Simulation summary

| Formula | Symmetry | System | Functional | Remark | Result |
|---|---|---|---|---|---|
| Fe2CoAl | Immm | - | r2SCAN meta-GGA | - | distance between the nearest iron and cobalt atoms 2.42 angstrom; distance between the nearest cobalt and aluminum atoms 2.47 angstrom |
| Sr3Ga3Ge2NbO14 | P321 | - | DFT (PBEsol) | - | computed minimum direct band gap 3.48 eV |
| Mg2Zn3 | Cmce | - | r2SCAN meta-GGA | - | Mg-site V_zz -0.53 ×10²¹ V/m²; quadrupole asymmetry parameter for magnesium 0.98; Mg quadrupolar coupling magnitude 2.56 MHz; highest NQR transition frequency for Mg 0.679 MHz |
| Na2Ho2B2TeO10 | P2_1/c | - | r2SCAN meta-GGA | - | K_0 111 GPa |
| Rb3Sc3US8 | R-3m | - | r2SCAN+rVV10 | - | Sc quadrupolar coupling magnitude 3.28 MHz; highest NQR transition frequency for Sc 0.675 MHz |
| NH4CsF2 | Pnma | Ba on Cs's site | r2SCAN with HSE06 band edges | - | charge-state transition level (0/+) referenced to the VBM 7.60 eV; charge-state transition level (0/+) under the CBM 0.12 eV |
| RbMnGaF6 | P312 | - | HSE06 hybrid DFT | - | computed band gap E_g 5.03 eV |
| CaYCuS3 | Cmcm | - | r2SCAN + SOC | - | intrinsic Seebeck coefficient at 900 K -378 μV/K |
| Rb2AcUS4 | P2/m | - | r2SCAN+rVV10 | - | enthalpy of formation -1.96 eV/atom |
| BaLaZr3Os2SnS | P4/nmm | - | DFT (PBEsol) | - | enthalpy of formation -0.90 eV/atom |
| Pt2AlSn | P2_1/m | - | r2SCAN meta-GGA | - | DOS at E_F with SOC 0.32 per eV per atom |
| AmSbO4 | P2_1/c | - | r2SCAN meta-GGA | - | electron effective mass m_n* (density of states) 2.0 m0; N_c at room temperature 7.2e+19 cm^-3; energy separation to the next conduction band of the same spin 0.06 eV; hole effective mass m_h* 45 m0; density of states effective mass of holes 20 m0; effective DOS N_v (T = 300 K) 2.3e+21 cm^-3 |
| CePrH2Cl4 | P-6m2 | - | r2SCAN+rVV10 | - | enthalpy of formation -2.08 eV/atom |
| CdScNpO6 | P-31c | - | r2SCAN shifted to the HSE06 gap | - | direct-transition absorption onset at α = 1 × 10⁴ cm⁻¹ 2.94 eV; computed offset of the absorption onset above the band gap 0.05 eV; direct-transition absorption onset at α = 10 × 10⁴ cm⁻¹ 3.97 eV; direct absorption coefficient at 589 nm 0.00 per μm; theoretical maximum power conversion efficiency of a 0.5 μm thick solar cell from direct absorption 4.9 % |
| LiH2C5O4 | P-1 | holes | r2SCAN + SOC | The holes are so heavy that they may hop rather than move in bands, which the calculation assumes | S (900 K, doping 1e+18 cm⁻³) 790 μV/K; S (900 K, doping 1e+19 cm⁻³) 592 μV/K; S (900 K, doping 1e+20 cm⁻³) 393 μV/K; S (900 K, doping 1e+21 cm⁻³) 192 μV/K |
| RbCuTeSe3 | P212121 | - | r2SCAN meta-GGA | - | enthalpy of formation -0.49 eV/atom |
| CaIn2Ge2 | P-3m1 | - | HSE06 hybrid DFT | - | density of electronic states g(E) within roughly 0.2 eV on either side of the Fermi level 0.080 states/eV per atom |
| RbLiNpBr6 | P-31c | - | r2SCAN+U | - | magnetization M 0.33 μB/atom |
| LiAmTi2O6 | Pmc2_1 | - | r2SCAN meta-GGA | - | electron effective mass m_n* (density of states) 9.5 m0; N_c at room temperature 7.3e+20 cm^-3; energy separation to the next conduction band of the same spin 0.72 eV; hole effective mass m_h* 31 m0; density of states effective mass of holes 23 m0; effective DOS N_v (T = 300 K) 2.7e+21 cm^-3 |
| matlockite-type lead bromofluoride | - | - | r2SCAN meta-GGA | - | B/G ratio 2.25; longitudinal acoustic velocity 2.85 km s⁻¹; shear-wave speed c_s 1.51 km s⁻¹; average elastic wave velocity v_m 1.69 km s⁻¹; T_D 178 K; theoretical minimum κ_L 0.41 W m-1 K-1 |
| YMnPt6 | P4/mmm | - | r2SCAN meta-GGA | - | computed energy gap including spin-orbit interaction 0.00 eV |
| La3AlO6 | Cmc2_1 | Zr_La center, site 8b at 0.19 0.39 0.04 | r2SCAN with HSE06 band edges | - | ZPL for capture of a valence-band hole (initial charge state 0) 4.95 eV; structural relaxation energy after a defect of charge 0 captures a hole 1.13 eV; average phonon energy for hole capture in charge state 0 57 meV; lower-bound estimate of the Huang–Rhys parameter S for hole trapping in charge state 0 19.9; classical hole capture barrier (q = 0) 3.25 eV; emission maximum assuming radiative hole capture by a center of charge 0 3.83 eV |
| Li2RuCdH6 | Cm | - | r2SCAN meta-GGA | - | electron effective mass at 2° from c* 0.51 m0; conduction-band effective mass along b 1.1 m0; conduction-band effective mass at 2° from the a axis 1.9 m0 |
| ordered Ba0.25Sr0.5Ca0.25 | Fm-3m | (100) surface, top layer BaCa, then 2 Sr | r2SCAN meta-GGA | - | electron work function 2.45 eV |
| RbAuO2 | Cmcm | n-type carriers | HSE06 + SOC | - | S (900 K, doping 1e+18 cm⁻³) -784 μV/K; S (900 K, doping 1e+19 cm⁻³) -586 μV/K; S (900 K, doping 1e+20 cm⁻³) -389 μV/K; S (900 K, doping 1e+21 cm⁻³) -201 μV/K |
| Na4Cu3FeO8 | R-3m | - | r2SCAN+U | - | computed E_P at the smallest direct gap 0.00 eV; computed optical absorption edge minus bandgap 0.66 eV; Δn(589 nm) 0.285; optical constant n at 589 nm 3.30 |
| C14H8N6Ni2 | C2/c | - | r2SCAN+rVV10 | - | m_e* at 20° from [10−1] 2.0 m0; m_e* at 12° from [101] 3.0 m0; conduction-band effective mass along b 4.1 m0 |
| GdPSe2S2 | P-1 | - | r2SCAN+rVV10 | - | distance between the nearest phosphorus and sulfur atoms 2.00 angstrom; distance between the nearest phosphorus and selenium atoms 2.22 angstrom; distance between the nearest gadolinium and sulfur atoms 2.75 angstrom |
| Ca2Ge2Bi | Cmmm | - | r2SCAN+rVV10 | - | smallest germanium–germanium separation d_min 2.49 angstrom; distance between the nearest germanium and bismuth atoms 2.96 angstrom; distance between the nearest calcium and germanium atoms 3.11 angstrom |
| Na4Np3VS8 | R-3m | - | r2SCAN meta-GGA | - | computed band gap E_g 0.00 eV |
| wurtzite AlN | P63mc | Si on Al's site next to a vacancy of N | PBE0 | - | charge-state transition level (+/2+) referenced to the VBM 3.52 eV; charge-state transition level (0/+) referenced to the VBM 4.10 eV; charge-state transition level (−/0) referenced to the VBM 5.14 eV; charge-state transition level (3−/−) referenced to the VBM 5.55 eV |
| HgCd2Te2Se | Cmc2_1 | small electron polaron | r2SCAN+rVV10 | no self-trapped carrier was found | self-trapping energy 0.00 eV |